First-principles data

compound & space group & system & theory & remark & result \\
\hline
LaSiBO$_{5}$ & P3$_{1}$ & aluminum incorporated on the silicon sublattice & r²SCAN with HSE06 band edges & further charges may be stable & ZPL energy for electron capture by the 0 charge state 5.96 eV; Franck–Condon shift for electron capture at charge 0 1.37 eV; average vibrational quantum for electron capture by a centre of charge 0 58 meV; lower bound on the Huang–Rhys factor S for electron capture in charge state 0 23.5; classical activation energy for non-radiative electron capture by a centre of charge 0 3.86 eV; PL band maximum ħω_max for radiative capture of a CBM electron in charge state 0 4.59 eV \\
Fm-3m Ag(110) on Pnma LaRhO3(100), fit 2 & - & - & r²SCAN+rVV10 with HSE06 band edges & this method failed a lab check: a barrier's change between two metals on one substrate & n-type Schottky barrier height 0.979 eV; p-type Schottky barrier height 1.17 eV \\
Sc$_{3}$Ta$_{2}$NbC$_{6}$ & C2/m & - & DFT-r2SCAN & - & elastic tensor component C$_{44}$ 184 GPa; elastic tensor component C$_{55}$ 182 GPa; elastic tensor component C$_{66}$ 189 GPa; elastic tensor component C$_{15}$ -13.5 GPa; elastic tensor component C$_{25}$ 14.2 GPa; elastic tensor component C$_{35}$ 0.6 GPa \\
Ti2Rh2SbAs & Pm & - & DFT-r2SCAN & - & effective hole mass parallel to b 0.78 m0; hole eff. mass (10° from bc-plane normal) 0.88 m0; hole eff. mass (10° from c) 1.1 m0 \\
Fe$_{5}$RhPt$_{2}$ & I4/mmm & -1% equibiaxial strain in (001) & DFT-r2SCAN & - & density of states N(E) averaged over approximately E$_{F}$ ± 0.2 eV 0.806 states/eV per atom; DOS spin polarization near E$_{F}$ -57.25 %; highest spin moment of any atom 3.035 μ_B \\
Ga2VMoO6 & C2/c & - & r²SCAN+U & - & one-dimensional r.m.s. amplitude of vibration of gallium atoms at 298 K 0.071 angstrom; one-dimensional r.m.s. amplitude of vibration of vanadium atoms at 298 K 0.066 angstrom; one-dimensional r.m.s. amplitude of vibration of molybdenum atoms at 298 K 0.065 angstrom; one-dimensional r.m.s. amplitude of vibration of oxygen atoms at 298 K 0.084 angstrom \\
WMo3Te2S6 & P-6m2 & - & r²SCAN+rVV10 & - & DOS(E$_{F}$) 0.064 per eV per atom \\
gallium niobate & C2/m & native gallium interstitial & r²SCAN with HSE06 band edges & further charges may be stable & E(+3/+1) - E$_{VBM}$ 2.84 eV; E$_{CBM}$ - E(+3/+1) 2.28 eV; E(+1/-1) - E$_{VBM}$ 4.44 eV; E$_{CBM}$ - E(+1/-1) 0.68 eV \\
Mg$_{2}$Rh$_{2}$Si & P4/mbm & - & DFT-r2SCAN & - & atomic volume 15.9 Å³/atom \\
Th6Mn23-type Y6Fe23 & Fm-3m & - & DFT-r2SCAN & - & log-log slope of magnetic moment versus volume 0.58; bulk modulus 117 GPa \\
CdMnCl$_{4}$ & R-3m & - & r²SCAN+U+rVV10 & - & mean local plus induced spin moment per Mn atom 5 μ_B \\
Cd$_{16}$Zn$_{16}$OTe$_{31}$ & Cmm2 & - & DFT-r2SCAN & - & bulk modulus B$_{0}$ 45 GPa \\
SrSnS$_{3}$ & Pnma & lanthanum incorporated on the strontium sublattice & DFT-HSE06 & - & E(+1/0) - E$_{VBM}$ 1.58 eV; donor ionization energy (+1/0) 0.03 eV \\
InSbS4 & P2/m & at 300 K & r²SCAN+rVV10 & - & wavenumber below which vibrational modes carry 50% of the heat current 51 cm^-1; wavenumber below which vibrational modes carry 90% of the heat current 116 cm^-1 \\
zircon-type ZrSiO$_{4}$ & - & aluminum incorporated on the silicon sublattice paired with lanthanum incorporated on the zirconium sublattice & DFT-HSE06 & Al_Si–La_Zr(+2) can rearrange into a lower defect; the host may rearrange around Al_Si–La_Zr(+2) & total magnetic moment in charge state +2 2 μ_B \\
Cs2GeCl6 & Fm-3m & Ga on Ge's site, in the growth that favours it most & r²SCAN+rVV10 with HSE06 band edges & - & formation energy E$_{f}$ of the defect with charge +1 for a Fermi level at the top of the valence band 0.78 eV; formation energy E$_{f}$ of the defect with charge 0 for a Fermi level at the top of the valence band 1.81 eV; formation energy E$_{f}$ of the defect with charge -1 for a Fermi level at the top of the valence band 3.04 eV \\
C9H10ClNO2 & P-1 & - & r²SCAN+rVV10 & - & ratio of bulk to shear moduli (K/G) 2.92; longitudinal acoustic velocity 3.85 km s⁻¹; shear sound velocity 1.86 km s⁻¹; mean sound speed 2.09 km s⁻¹; Debye temp. 294 K; κ$_{min}$ 0.94 W/(m·K) \\
K$_{2}$NaLiO$_{2}$ & Ibam & - & DFT-r2SCAN & - & magnitude of e²qQ/h at the Na site 3.93 MHz; Na NQR frequency ν$_{NQR}$ (highest line) 2.05 MHz; electric field gradient (EFG) V$_{zz}$ at lithium nuclei -0.118 ×10²¹ V/m²; Li-site field-gradient asymmetry parameter 0.88; magnitude of e²qQ/h at the Li site 0.114 MHz; Li NQR frequency ν$_{NQR}$ (highest line) 0.064 MHz \\
Tm$_{2}$MoO$_{6}$ & C2/c & - & DFT-r2SCAN & 4f levels left out & first-order pressure coefficient of the electronic gap -21.5 meV/GPa; calculated band-gap deformation potential dE_g/d ln V 2.96 eV; calculated dE_g^dir/d ln V 3.05 eV; bulk modulus 137 GPa \\
LaAuSi$_{2}$ & R-3m & - & DFT-HSE06 & - & density of states N(E) averaged over approximately E$_{F}$ ± 0.2 eV 0.136 states/eV per atom \\
YAlN$_{2}$ & Pna2$_{1}$ & (0 1 0) surface, film 14.0 angstroms in thickness & DFT-HSE06 & - & calculated E$_{g}$ 3.06 eV \\
BaSr(CN2)Br2 & Cm & - & DFT-r2SCAN & - & distance between the nearest carbon and nitrogen atoms 1.23 angstrom; distance between the nearest strontium and nitrogen atoms 2.64 angstrom; distance between the nearest barium and nitrogen atoms 2.77 angstrom; distance between the nearest strontium and bromine atoms 3.18 angstrom; distance between the nearest barium and bromine atoms 3.22 angstrom \\
Ge$_{2}$S$_{3}$ & Pnma & T/K = 300 & r²SCAN+rVV10 & - & frequency at 50% cumulative lattice thermal conductivity for 100 nm grains 73 cm^-1; frequency at 90% cumulative lattice thermal conductivity for 100 nm grains 151 cm^-1 \\
CoNi$_{4}$ & I4/m & - & DFT-r2SCAN & - & elastic tensor component C$_{11}$ 334 GPa; elastic tensor component C$_{12}$ 160 GPa; elastic tensor component C$_{13}$ 178 GPa; elastic tensor component C$_{33}$ 279 GPa; elastic tensor component C$_{44}$ 151 GPa; elastic tensor component C$_{66}$ 115 GPa \\
W2CoIr5 & Amm2 & - & DFT-r2SCAN & - & elastic tensor component C$_{44}$ 185 GPa; elastic tensor component C$_{55}$ 154 GPa; elastic tensor component C$_{66}$ 168 GPa \\
Ga$_{3}$AlN$_{3}$Sb & Pm & - & DFT-HSE06 & doubtful: it includes the strain energy of another functional's geometry & E$_{form}$ -0.34 eV atom⁻¹ \\
rhombohedral BaSnF6 (11-20) with a trigonal ZrS2 (0001) overlayer & - & - & r²SCAN+rVV10 & - & work of separation 0.218 J/m^2; d$_{min}$ (film–substrate) 2.90 angstrom; interface dipole barrier -0.187 eV \\
Ibam Ba2ZnBi2(011) on P21/m ZrSe3(001) & - & - & r²SCAN+rVV10 with HSE06 band edges & - & VBM of Ba$_{2}$ZnBi$_{2}$ relative to ZrSe$_{3}$ 1.30 eV; CBM of Ba$_{2}$ZnBi$_{2}$ relative to ZrSe$_{3}$ 0.390 eV \\
MgNiIn$_{5}$ & P4/mmm & - & DFT-r2SCAN & - & ε$_{2}$^inter(0.5 eV) 136; ε$_{2}$^inter(0.75 eV) 67; ε$_{2}$^inter(1 eV) 45; ε$_{2}$^inter(1.25 eV) 33; ε$_{2}$^inter(1.5 eV) 32; ε$_{2}$^inter(2 eV) 25 \\
CrSnF$_{4}$ & C2/c & T/K = 300 & r²SCAN+U & - & κ$_{L}$ along a in a single 100 nm grain 1.1 W/(m·K); b-axis κ$_{ph}$ within one 100 nm crystallite 1.8 W/(m·K); lattice thermal conductivity along the c axis within a single 100 nm grain 2.9 W/(m·K) \\
Ge$_{7}$Si$_{25}$ & P1 & hole transport & HSE06 + SOC & - & S (900 K, doping 1e+18 cm⁻³) 605 uV/K; S (900 K, doping 1e+19 cm⁻³) 444 uV/K; S (900 K, doping 1e+20 cm⁻³) 252 uV/K; S (900 K, doping 1e+21 cm⁻³) 85 uV/K \\
single-layer HfSe$_{2}$/Cr(110) & - & - & r²SCAN+rVV10 & the sheet didn't stay whole & W$_{ad}$ (unrelaxed) 2.43 J/m^2; sheet-to-surface distance 2.17 angstrom; contact work function 5.03 eV; shift of the vacuum level caused by the 2D overlayer -0.234 eV \\